At the PET-OMat-S (machine-learned potential) level, HfMn6Ga6 (P6/mmm) shows a conventional cell volume (13 atoms) of 184.5 Å³. According to SevenNet-0 (machine-learned potential), Zn3SSe2 (P3m1) has a conventional cell volume of 134.8 Å³ and a number of formula units Z of 1. At the PET-MAD-S 1.6 (machine-learned potential) level, monoclinic Ga2Al2NPAs2 (No. 5) shows a conventional cell volume of 297.2 Å³, a number of formula units Z of 2 and a volume per atom of 18.57 Å³. At the r²SCAN level, ScO (Pmmn) shows a conventional cell volume of 172.7 Å³ and a number of formula units Z of 6. According to r2SCAN+rVV10, orthorhombic Cd2RbCsCl6 (No. 31) has a conventional cell volume of 559.0 Å³ and a number of formula units Z of 2. At the revPBE level, rhombohedral NbNa2AsO6 (No. 155) shows a conventional cell volume (hexagonal axes, Z = 3) of 492.4 Å³. At the rigid-ion Morse (force field) level, CaO (F-43m) shows a conventional cell volume of 148.6 Å³ and a number of formula units Z of 4. According to r²SCAN, rhombohedral Ga2Nb3Ta3 (No. 155) has a conventional cell volume (hexagonal axes) of 412.6 Å³ and a number of formula units Z of 3. According to PET-OMat-S (machine-learned potential), monoclinic PtPdGeSi (No. 6) has a conventional cell volume (8 atoms) of 128.2 Å³ and a volume per atom of 16.03 Å³. According to GGA-PBEsol, triclinic GaAl3In8P12 (No. 1) has a conventional cell volume of 565.9 Å³, a number of formula units Z of 1 and a volume per atom of 23.58 Å³. According to LDA, hexagonal Al3Pt2Ce (No. 191) has a conventional cell volume (6 atoms) of 103.3 Å³. At the MEAM (force field) level, tetragonal CoFe7 (No. 123) shows a conventional cell volume (Z = 1) of 93.37 Å³. At the r²SCAN level, trigonal TiGdSbO6 (No. 149) shows a conventional cell volume (9 atoms) of 115.0 Å³. According to PBEsol+D3(BJ), orthorhombic sulfur dioxide (No. 41) has a conventional cell volume of 202.2 Å³ and a number of atoms in the cell of 12. At the r2SCAN+rVV10 level, monoclinic Li2GeAt4 (No. 12) shows a conventional cell volume of 467.6 Å³ and a number of atoms in the cell of 14. According to HSE06, ScNaSi2O6 pyroxene has a conventional cell volume (Z = 4) of 458.8 Å³ and a volume per atom of 11.47 Å³. According to Stillinger-Weber (force field), rhombohedral Hg5SSe2Te2 (No. 160) has a conventional cell volume (hexagonal axes) of 886.5 Å³ and a number of formula units Z of 3. At the r2SCAN+SOC level, hexagonal AlTi6Sb2 (No. 189) shows a conventional cell volume of 164.9 Å³, a number of atoms in the cell of 9 and a volume per atom of 18.32 Å³. According to r²SCAN, tetragonal Co2RhTa (No. 123) has a conventional cell volume (4 atoms) of 50.62 Å³ and a volume per atom of 12.65 Å³. At the r²SCAN level, orthorhombic Al2Ga3InN6 (No. 21) shows a conventional cell volume of 280.1 Å³ and a number of atoms in the cell of 24. At the HSE06 level, rhombohedral Hg7S5Te2 (No. 160) shows a conventional cell volume (hexagonal axes, Z = 3) of 1197 Å³ and a volume per atom of 28.49 Å³. According to r2SCAN+U, quadruple perovskite Fe4Cu3NdO12 has a conventional cell volume of 406.0 Å³ and a number of atoms in the cell of 40. At the GGA-PBE level, trigonal GaScCu2O4 (No. 164) shows a conventional cell volume of 97.57 Å³ and a number of formula units Z of 1. At the rev-vdW-DF2 level, monoclinic GeTe3 (No. 11) shows a conventional cell volume (8 atoms) of 235.3 Å³ and a volume per atom of 29.41 Å³.